Compound  Space group  Method  Bulk modulus B [GPa]
Li2BaBi2  I4/mmm  r²SCAN+rVV10  30
SrZn3Al4  P4/mmm, #123  DFT (r2SCAN)  68
LaNiP  P63/mmc, #194  DFT (r2SCAN)  113
Sr3DyRhO6  R-3c  r²SCAN+rVV10  123
Cs2PbH4  I4/mmm, #139  DFT (PBEsol)  17
SrMn2CrF8  Cmmm  r²SCAN+U  74
Ba3Mg2Ag2Au4  P-3m1, #164  DFT (r2SCAN)  43
FeCoPd6  P4/mmm, #123  DFT (r2SCAN)  182
Sr3GaIrO7  Cm, #8  DFT (r2SCAN)  125
Nb2VCr  P4/mmm, #123  hybrid DFT (HSE06)  200
LaAlTe3  C2/m, #12  r²SCAN+rVV10  43
Mn3(SeO3)4  P21/c, #14  r²SCAN+U  54